Simulation summary

Ti4GaGe (space group P-6m2) was studied in PET-MAD-S 1.6 (machine-learned potential), where its shear modulus (Hill average) equals 62.95 GPa, its Young's modulus (Hill average) equals 161.8 GPa, its elastic constant C11 equals 224.3 GPa, its elastic constant C12 equals 109.7 GPa, its elastic constant C13 equals 59.22 GPa and its elastic constant C33 equals 229.8 GPa.